Simulation summary

Task: estimate the r²SCAN + SOC result for mobile electrons in orthorhombic bismuth metasilicate (Cmc2_1).
Answer: Seebeck coefficient at 900 K (doping 1e+18 per cm³) -615 μV/K, Seebeck coefficient at 900 K (doping 1e+19 per cm³) -417 μV/K, Seebeck coefficient at 900 K (doping 1e+20 per cm³) -222 μV/K and Seebeck coefficient at 900 K (doping 1e+21 per cm³) -54 μV/K

Q: What does HSE06 + SOC give for electrons in Ca2ScTaO6 (P21/c)?
A: The Seebeck coefficient at 900 K (doping 1e+18 per cm³) is -731 μV/K, the Seebeck coefficient at 900 K (doping 1e+19 per cm³) is -534 μV/K, the Seebeck coefficient at 900 K (doping 1e+20 per cm³) is -342 μV/K and the Seebeck coefficient at 900 K (doping 1e+21 per cm³) is -175 μV/K.

Q: What does r²SCAN + SOC give for mobile electrons in antifluorite sodium sulfide?
A: The Seebeck coefficient at 900 K (doping 1e+18 per cm³) is -490 μV/K, the Seebeck coefficient at 900 K (doping 1e+19 per cm³) is -294 μV/K and the Seebeck coefficient at 900 K (doping 1e+20 per cm³) is -123 μV/K.

Task: estimate the HSE06 + SOC result for mobile holes (h⁺) in bismuth metaphosphate (BiP3O9) (C222_1).
Answer: Seebeck coefficient at 900 K (doping 1e+18 per cm³) 806 μV/K, Seebeck coefficient at 900 K (doping 1e+19 per cm³) 608 μV/K, Seebeck coefficient at 900 K (doping 1e+20 per cm³) 409 μV/K and Seebeck coefficient at 900 K (doping 1e+21 per cm³) 209 μV/K

Q: What does HSE06 + SOC give for mobile electrons in lutetium orthovanadate (LuVO4) (Cmcm)?
A: The Seebeck coefficient at 900 K (doping 1e+18 per cm³) is -692 μV/K, the Seebeck coefficient at 900 K (doping 1e+19 per cm³) is -494 μV/K, the Seebeck coefficient at 900 K (doping 1e+20 per cm³) is -300 μV/K and the Seebeck coefficient at 900 K (doping 1e+21 per cm³) is -134 μV/K.

Q: What does r²SCAN + SOC give for holes in SbB3O6 (C2)?
A: The Seebeck coefficient at 900 K (doping 1e+18 per cm³) is 790 μV/K, the Seebeck coefficient at 900 K (doping 1e+19 per cm³) is 592 μV/K, the Seebeck coefficient at 900 K (doping 1e+20 per cm³) is 394 μV/K and the Seebeck coefficient at 900 K (doping 1e+21 per cm³) is 202 μV/K.

Task: estimate the r²SCAN + SOC result for mobile electrons in rock-salt germanium telluride (remark: The undoped crystal's own electrons and holes change the coefficient by 10 μV/K or more up to 10¹⁹ per cm³ at 300 K, up to 10²⁰ at 600 K and up to 10²⁰ at 900 K, and the second set's often at heavier doping and lower temperature too. Those values, of which some even have their sign reversed, hang on the gap, and on giving electrons and holes the same relaxation time. r2SCAN can close a real gap. HSE06 gives these bands a gap of 0.29 eV).
Answer: Seebeck coefficient at 900 K (doping 1e+18 per cm³) 38 μV/K, Seebeck coefficient at 900 K (doping 1e+19 per cm³) 15 μV/K, Seebeck coefficient at 900 K (doping 1e+20 per cm³) -157 μV/K and Seebeck coefficient at 900 K (doping 1e+21 per cm³) -150 μV/K

Task: estimate the r²SCAN + SOC result for holes in PrRhC2 (Amm2) (remark: The undoped crystal's own electrons and holes change the coefficient by 10 μV/K or more up to 10²¹ per cm³ at 300 K, up to 10²¹ at 600 K and up to 10²¹ at 900 K, and the second set's often at heavier doping and lower temperature too. Those values, of which some even have their sign reversed, hang on the overlap, and on giving electrons and holes the same relaxation time. r2SCAN can close a real gap).
Answer: Seebeck coefficient at 900 K (doping 1e+18 per cm³) -18 μV/K, Seebeck coefficient at 900 K (doping 1e+19 per cm³) -18 μV/K, Seebeck coefficient at 900 K (doping 1e+20 per cm³) -18 μV/K and Seebeck coefficient at 900 K (doping 1e+21 per cm³) -10 μV/K